DFT results

crystal & space group & case & method & remark & binding energy of an extra silicon atom to the host lattice [eV] \\
\hline
Y3InN & Pm-3m & interstitial Si & r2SCAN & with the framework broken & -1.80 \\